Q: What does r2SCAN + spin-orbit coupling give for electrons in the conduction band of anti-NiAs-type niobium(III) nitride (remark: The undoped crystal's own electrons and holes change the coefficient by 10 μV/K or more up to 10²¹ per cm³ at 300 K, up to 10²¹ at 600 K and up to 10²¹ at 900 K, and the second set's often at heavier doping and lower temperature too. Those values, of which some even have their sign reversed, hang on the overlap, and on giving electrons and holes the same relaxation time. r2SCAN can close a real gap. HSE06 gives these bands no gap)?
A: The Seebeck coefficient at 900 K (doping 1e+18 per cm³) is 17 μV/K, the Seebeck coefficient at 900 K (doping 1e+19 per cm³) is 17 μV/K, the Seebeck coefficient at 900 K (doping 1e+20 per cm³) is 17 μV/K and the Seebeck coefficient at 900 K (doping 1e+21 per cm³) is 14 μV/K.

Task: estimate the r2SCAN + spin-orbit coupling result for holes in CaCrO4 [I41/amd].
Answer: Seebeck coefficient at 900 K (doping 1e+18 per cm³) 883 μV/K, Seebeck coefficient at 900 K (doping 1e+19 per cm³) 685 μV/K, Seebeck coefficient at 900 K (doping 1e+20 per cm³) 487 μV/K and Seebeck coefficient at 900 K (doping 1e+21 per cm³) 291 μV/K

Task: estimate the r2SCAN + spin-orbit coupling result for holes in PbSnTe$_2$ [R-3m, no. 166] (remark: The undoped crystal's own electrons and holes change the coefficient by 10 μV/K or more up to 10¹⁸ per cm³ at 300 K, up to 10¹⁹ at 600 K and up to 10²⁰ at 900 K, and the second set's often at heavier doping and lower temperature too. Those values hang on the gap, and on giving electrons and holes the same relaxation time. r2SCAN usually makes a gap too narrow. HSE06 gives these bands a gap of 0.06 eV).
Answer: Seebeck coefficient at 900 K (doping 1e+18 per cm³) 44 μV/K, Seebeck coefficient at 900 K (doping 1e+19 per cm³) 101 μV/K, Seebeck coefficient at 900 K (doping 1e+20 per cm³) 230 μV/K and Seebeck coefficient at 900 K (doping 1e+21 per cm³) 109 μV/K

Task: estimate the HSE06 + spin-orbit coupling result for electrons in HfP2S6 [Fdd2].
Answer: Seebeck coefficient at 900 K (doping 1e+18 per cm³) -737 μV/K, Seebeck coefficient at 900 K (doping 1e+19 per cm³) -539 μV/K, Seebeck coefficient at 900 K (doping 1e+20 per cm³) -340 μV/K and Seebeck coefficient at 900 K (doping 1e+21 per cm³) -142 μV/K